L12 Fe3Al (Pm-3m) was studied in PBEsol, where its magnetic moment equals 6.75 μB/formula unit.

In3S4 (Cm, monoclinic) was studied in r2SCAN, where its magnetic moment equals 0.00 μB/formula unit.

ZrFe2SiC (Cmcm, orthorhombic) was studied in r2SCAN, where its magnetic moment equals 0.00 μB/formula unit.

Within r2SCAN, DyFeB4 (P4/mmm, tetragonal) (remark: 4f moments left out) is found to have a magnetic moment of 0.00 μB/formula unit.

Within r2SCAN, Li2AlF5 (Cmcm, orthorhombic) is found to have a magnetic moment of 0.00 μB/formula unit.

RbLaMnWO6 (P21, monoclinic) was studied in r2SCAN+U, where its magnetic moment equals 0.00 μB/formula unit.

Mg3ZnO4 (Pm-3m) was studied in r2SCAN+rVV10, where its magnetic moment equals 0.00 μB/formula unit.

AlZr2Te2 (I4/mmm, tetragonal) was studied in r2SCAN+rVV10, where its magnetic moment equals 0.00 μB/formula unit.

Within r2SCAN, europium(II) orthophosphate (P-3m1, trigonal) is found to have a magnetic moment of 21.00 μB/formula unit.

dicobalt boride (I4/mcm, tetragonal) was studied in LDA, where its magnetic moment equals 1.42 μB/formula unit.

tungstia (P21/c, monoclinic) was studied in r2SCANh, where its magnetic moment equals 0.00 μB/formula unit.

Within r2SCAN, Be24C9N4 (I4/m, tetragonal) is found to have a magnetic moment of 0.00 μB/formula unit.

Cs2MgMnF6 (P4/mmm, tetragonal) was studied in PBEsol+U (remark: other calculations of this phase find no net moment), where its magnetic moment equals 5.0 μB/formula unit.

Within r2SCAN+rVV10, BiOS (I4/mmm) is found to have a magnetic moment of 0.00 μB/formula unit.

Fe5NiGa2 (I4/mmm, tetragonal) was studied in optB86b-vdW (remark: another spin order may be lower), where its magnetic moment equals 11.83 μB/formula unit.

Within r2SCAN, A15 Nb3Si (Pm-3n, cubic) is found to have a magnetic moment of 0.00 μB/formula unit.

Rh9As8 (Fm-3m) was studied in r2SCAN+rVV10, where its magnetic moment equals 0.00 μB/formula unit.

PdPtSe2 (P42/m) was studied in r2SCAN, where its magnetic moment equals 0.00 μB/formula unit.

Within HSE06, La2GaAlO6 (R-3, rhombohedral) is found to have a magnetic moment of 0.00 μB/formula unit.

Within HSE06, TaV2MoO6 (R3, rhombohedral) (remark: doubtful; other calculations of this phase find no net moment) is found to have a magnetic moment of 3.0 μB/formula unit.

Within r2SCAN+rVV10, AlTiS3 (C2/m) (remark: the magnetic order is undecided) is found to have a magnetic moment of 0.34 μB/formula unit.

RuTaO5 (Cc, monoclinic) was studied in HSE06, where its magnetic moment equals 0.00 μB/formula unit.

BaPbSi2O6 (P21, monoclinic) was studied in r2SCAN, where its magnetic moment equals 0.00 μB/formula unit.

Within PBE, IrCo (R-3m, rhombohedral) (remark: not the ground state) is found to have a magnetic moment of 1.72 μB/formula unit.

Within HSE06+D3, (OF2)(CF4) (Cmc21, orthorhombic) is found to have a magnetic moment of 0.00 μB/formula unit.

LaGe2 (Cmcm) was studied in r2SCAN, where its magnetic moment equals 0.00 μB/formula unit.

Within r2SCAN+rVV10, Rb2CuTaSe4 (F222, orthorhombic) is found to have a magnetic moment of 0.00 μB/formula unit.

Within PBEsol, CdFeO2 (P4/mmm, tetragonal) (remark: another spin order may be lower) is found to have a magnetic moment of 3.21 μB/formula unit.

SrRuNiO6 (P312, trigonal) was studied in LDA+U, where its magnetic moment equals 1.93 μB/formula unit.

Within r2SCAN, La3FeAl3Si2 (P-62m, hexagonal) is found to have a magnetic moment of 0.00 μB/formula unit.

NaW2O6 (Cmcm, orthorhombic) was studied in r2SCAN, where its magnetic moment equals 0.00 μB/formula unit.

Within r2SCAN, Li2CeF6 (P-31m, trigonal) is found to have a magnetic moment of 0.00 μB/formula unit.